Computed values

| formula | symmetry | functional | result |
|---|---|---|---|
| Hf3Fe2Co intermetallic | P4/mmm | r²SCAN | magnitude of the Fe spin magnetic moment with spin-orbit coupling 1.17 Bohr magnetons; magnitude of the Co spin magnetic moment with spin-orbit coupling 1.31 Bohr magnetons |
| gadolinium indium iodide (GdInI) | P-3m1 | r2SCAN+rVV10 | magnitude of the Gd spin magnetic moment with spin-orbit coupling 7.10 Bohr magnetons |
| La2Ni4IrSn3 | P-4m2 | r²SCAN | magnitude of the Ir spin magnetic moment with spin-orbit coupling 0.40 Bohr magnetons; net μ_spin (SOC) 0.98 μB per formula unit |
| europium platinum boride (Eu3Pt7B2) | R-3m | r²SCAN | magnitude of the Eu spin magnetic moment with spin-orbit coupling 6.74 Bohr magnetons; net μ_spin (SOC) 20.64 μB per formula unit |